Computed values

We ran GAM on Co2AlSi3 [Pn-3m] and found that its conventional cell volume is 152.6 Å³ and its number of atoms in the cell is 12. When rhombohedral Cu6 S5 Se1 [R3m, No. 160] is calculated with r²SCAN, the unit-cell volume (hexagonal axes) is 637.7 Å³, the number of atoms in the cell is 36 and the volume per atom is 17.71 Å³. When Sr3OSe2 [P-3m1] is calculated with PBEsol, the unit cell volume (Z = 1) is 148.8 Å³. When NbMoN2 [P63/mmc] is calculated with rSCAN, the volume of the unit cell (8 atoms) is 83.64 Å³. We ran r2SCAN+SOC on rhombohedral Br6 In1 Na2 Sc1 [R3, No. 146] and found that its cell volume (hexagonal axes, Z = 3) is 951.4 Å³. We ran PBEsol on tetragonal Mo1 S6 W1 [P4mm, No. 99] and found that its unit-cell volume is 231.2 Å³, its number of formula units Z is 1 and its volume per atom is 28.90 Å³. We ran PBEsol on monoclinic As1 Na1 S2 [C2/c, No. 15] and found that its conventional cell volume is 347.8 Å³ and its number of formula units Z is 4. When monoclinic Bi3 Cl10 O10 Y7 [Pm, No. 6] is calculated with r²SCAN, the volume of the unit cell is 544.8 Å³ and the number of atoms in the cell is 30. When trigonal Eu2 H2 P1 [P3̄m1, No. 164] is calculated with r²SCAN, the unit cell volume (Z = 1) is 97.40 Å³. When KBiW2O8 [C2/c] is calculated with r²SCAN, the cell volume V is 661.9 Å³ and the number of atoms in the cell is 48. When monoclinic S3 Te2 Zn5 [C2, No. 5] is calculated with r²SCAN, the unit cell volume is 456.5 Å³ and the number of formula units Z is 2. We ran r²SCAN on AuSn2Sb [R-3m] and found that its cell volume (hexagonal axes, Z = 3) is 309.2 Å³.